Simulation summary

- RbZnO (Immm, No. 71): r2SCAN+rVV10 shifted to the HSE06 gap index of refraction along a at a wavelength of 589 nm 2.06, refractive index at 589 nm for light polarized along b 1.88, refractive index for 589 nm light polarised parallel to the c-axis 1.90
- Ta2Ru3Al (P4/mmm): SevenNet-l3i5 (machine-learned potential) E_f -0.55 eV/atom
- Y4RuZn3 (P4/mmm), 99Ru Mössbauer spectrum: r2SCAN meta-GGA chemical isomer shift of Ru relative to ruthenium metal -0.11 mm/s, signed quadrupole coupling constant (QCC) of Ru 0.28 mm/s, EFG tensor eigenvalue Vzz for Ru 3.55 ×10²¹ V/m², asymmetry parameter η of the Ru EFG tensor 0.00
- Sr5GeAs2 (C2/c, No. 15), spin-restricted: r2SCAN meta-GGA mass per unit volume 4.09 g/cm³, cohesive energy of the solid 3.40 eV/atom
- cubic gallium(III) arsenide, Mg_Ga-V_As: HSE06 hybrid DFT (remark: v_As can rearrange into a lower defect) E_bind (energy released on pairing) for p-type limit, EF = Ev 1.11 eV, E_bind (energy released on pairing) for EF = Ev + Eg/2 0.91 eV, E_bind (energy released on pairing) for n-type limit, EF = Ec 0.36 eV, E_bind (energy released on pairing) for neutral pair from neutral constituents 1.86 eV
- NZP-type SrTi4(PO4)6, holes: HSE06 + spin-orbit coupling (remark: The holes are so heavy that they may hop rather than move in bands, which the calculation assumes) largest ratio of power factor to scattering time at room temperature 5.2 ×10¹⁰ W/(m K² s), largest ratio of power factor to scattering time at 600 K 4.5 ×10¹⁰ W/(m K² s), largest ratio of power factor to scattering time at 900 K 4.5 ×10¹⁰ W/(m K² s)
- Ba2YCr2F11 (P3_2, No. 145): r2SCAN+U ratio of bulk modulus to shear modulus 2.69, longitudinal speed of sound 4.39 km/s, shear sound velocity 2.19 km/s, mean sound speed 2.46 km/s, Debye temperature 299 K, κL,min 0.81 W/m·K
- La2MnAl3 (P6_3/mmc, No. 194): r2SCAN meta-GGA mean Bader charge on lanthanum atoms 1.07 e, mean Bader charge on manganese atoms -0.36 e, mean Bader charge on aluminum atoms -0.60 e
- WIrRh2 (Amm2), Mo substituting for W (site 2 of 2), 1 in 8: DFT (PBEsol) DOS near EF (about ±0.4 eV) 0.673 states/eV per atom
- monolayer SnS in contact with PdTe2: r2SCAN+rVV10 with HSE06 band edges (remark: this method failed a lab check: a barrier's change between two contacts, against spectra) barrier height ΦBn 1.294 eV, barrier height ΦBp 0.843 eV
- K2RuCl4F2 (C2/m, No. 12): r2SCAN meta-GGA average on-site plus induced spin moment μs per Ru 2 Bohr magnetons
- RbLi(BH4)2 (Cmc21), holes: HSE06 + spin-orbit coupling (remark: The holes are so heavy that they may hop rather than move in bands, which the calculation assumes) thermopower at 900 K for a doping level of 1e+18 cm⁻³ 902 uV/K, thermopower at 900 K for a doping level of 1e+19 cm⁻³ 703 uV/K, thermopower at 900 K for a doping level of 1e+20 cm⁻³ 505 uV/K, thermopower at 900 K for a doping level of 1e+21 cm⁻³ 306 uV/K
- melt-quenched amorphous Si-La-Zr-O (cation ratio Si:La:Zr = 70:25:5): r2SCAN+rVV10 (remark: a learned potential made the glass) harmonic cV at 100 K 0.216 J g⁻¹ K⁻¹, harmonic cV at 150 K 0.320 J g⁻¹ K⁻¹, harmonic cV at 200 K 0.403 J g⁻¹ K⁻¹, harmonic cV at 250 K 0.470 J g⁻¹ K⁻¹, harmonic cV at room temperature 0.525 J g⁻¹ K⁻¹, harmonic cV at 400 K 0.607 J g⁻¹ K⁻¹
- Sr2AuIn (P4/mmm, No. 123): r2SCAN meta-GGA 5d orbital population per Au atom (occupied states) 9.9, occupied Au 5d band center relative to the Fermi level -4.38 eV, 5s orbital population per In atom (occupied states) 1.6, occupied In 5s band center relative to the Fermi level -5.06 eV, 5p orbital population per In atom (occupied states) 2.8, occupied In 5p band center relative to the Fermi level -1.11 eV
- CdInPSe (R3m), Se on P's site, in the growth that favours it most: r2SCAN+rVV10 with HSE06 band edges formation energy E_f of the defect with charge +1 for a Fermi level at the top of the valence band -0.96 eV, formation energy E_f of the defect with charge 0 for a Fermi level at the top of the valence band 0.39 eV
- rutile (titania): HSE06 hybrid DFT calculated E_gap 3.38 eV; vs experimental value: band gap 3.06 eV (rutile, 298 K)
- Ti4CrIn3 (P4/mmm, No. 123): r2SCAN meta-GGA Ti 3d projected DOS at the Fermi level (states/eV per Ti atom) 0.85, Cr 3d projected DOS at the Fermi level (states/eV per Cr atom) 0.40, In 5s projected DOS at the Fermi level (states/eV per In atom) 0.010, In 5p projected DOS at the Fermi level (states/eV per In atom) 0.16
- La2Rh3InAs4 (P-4m2, No. 115): r2SCAN meta-GGA volume 19.9 A^3/atom
- BaScGeF (P4/nmm, No. 129), +2% (110) biaxial strain: DFT (PBEsol) E_strain 4.892 meV/atom, half-trace of the in-plane stress tensor (compression negative) 1.562 GPa
- K2NaIrCl6 (I4/m, No. 87): HSE06 hybrid DFT calculated E_gap 3.30 eV
- Pt3Sb (I4/mmm, No. 139): r2SCAN meta-GGA ωp 2.08 eV, √⟨v_F²⟩ 4.61 ×10⁵ m/s, figure of merit ρ0λ 53.5 ×10⁻¹⁶ Ω m², ωp,min 1.12 eV, maximum Drude plasma frequency 2.42 eV, resistivity scaling figure of merit ρλ for the best axis 39.9 ×10⁻¹⁶ Ω m²
- Cs2GeSe3 (C2/m), (001) surface, ending in half a plane of Se over CsGe, from the bulk band edges: r2SCAN+rVV10 surface EA 3.28 eV
- NaBaPdH3 (P6_3/mmc, No. 194): r2SCAN meta-GGA average Bader volume per Na atom 9.6 Å³, average Bader volume per Ba atom 27.7 Å³, average Bader volume per Pd atom 25.7 Å³, average Bader volume per H atom 11.2 Å³
- LiH2PO4 (Pna21), at 300 K: r2SCAN meta-GGA cubic force at classical thermal amplitudes (% of harmonic) 16